{"formula": "orthorhombic lanthanum scandate", "sg": "Pnma, No. 62", "xc": "MACE-MPA-0 (machine-learned potential)", "conventional cell volume (20 atoms) [Å³]": 270.7, "volume per atom [Å³]": 13.53}
{"formula": "yttrium gallium nitride Y3Ga2N5", "sg": "C2/m, No. 12", "xc": "PET-MAD-S 1.6 (machine-learned potential)", "cell volume V [Å³]": 262.3, "number of formula units Z": 2, "volume per atom [Å³]": 13.11}
{"formula": "zircon-type hafnium silicate", "xc": "PBE", "volume of the unit cell (24 atoms) [Å³]": 263.3}
{"formula": "Ba2ZrTeO6", "sg": "R3m", "xc": "r2SCAN", "unit cell volume (hexagonal axes) [Å³]": 468.3, "number of formula units Z": 3}